{"compound": "Mg2Sn3O8", "space_group": "#12", "method": "r2SCAN", "formation energy per atom [eV atom⁻¹]": -2.12}
{"compound": "CaEuCdSb2", "space_group": "#36", "method": "r2SCAN+rVV10", "formation energy per atom [eV atom⁻¹]": -0.97}
{"compound": "YMnF6", "space_group": "#225", "method": "r2SCAN+rVV10", "formation energy per atom [eV atom⁻¹]": -3.57}
{"compound": "Zn2BeWN4", "space_group": "#31", "method": "r2SCAN", "formation energy per atom [eV atom⁻¹]": -0.58}
{"compound": "β-nickel(II) sulfide", "method": "r2SCAN", "formation energy per atom [eV atom⁻¹]": -0.45, "observed": "formation enthalpy = -82 kJ/mol (millerite, 298.15 K)"}
{"compound": "AgIn5Se8", "space_group": "#111", "method": "PBEsol", "formation energy per atom [eV atom⁻¹]": -0.46}
{"compound": "Pb3Si3Ge2", "space_group": "#25", "method": "PBEsol", "formation energy per atom [eV atom⁻¹]": 0.31}
{"compound": "Cr3FeAs4", "space_group": "#6", "system": "spin polarisation off", "method": "r2SCAN", "formation energy per atom [eV atom⁻¹]": 0.04}
{"compound": "NbVGaC", "space_group": "P63mc", "method": "r2SCAN", "formation energy per atom [eV atom⁻¹]": -0.56}
{"compound": "Li2SrSnTe4", "space_group": "I-42m", "method": "r2SCAN+D3(BJ)-ATM", "remark": "doubtful: it includes the strain energy of another functional's geometry", "formation energy per atom [eV atom⁻¹]": -1.02}
{"compound": "HfMnCo2", "space_group": "#123", "method": "r2SCAN", "formation energy per atom [eV atom⁻¹]": -0.33}
{"compound": "CoGeS", "space_group": "Pbca", "method": "r2SCAN", "formation energy per atom [eV atom⁻¹]": -0.31}
{"compound": "LiZrRhGe", "space_group": "#216", "method": "MS1", "formation energy per atom [eV atom⁻¹]": -0.84}
{"compound": "pentatitanium trisilicide (Ti5Si3)", "space_group": "#193", "method": "HSE06", "formation energy per atom [eV atom⁻¹]": -0.82, "observed": "formation enthalpy = -580 kJ/mol (Mn5Si3 type, 298 K)"}
{"compound": "Ta2WMo3", "space_group": "#38", "method": "rVV10", "remark": "doubtful: it includes the strain energy of another functional's geometry", "formation energy per atom [eV atom⁻¹]": -0.06}
{"compound": "Y2SiSe", "space_group": "#123", "method": "PET-OMat-S (machine-learned potential)", "formation energy per atom [eV atom⁻¹]": -1.34}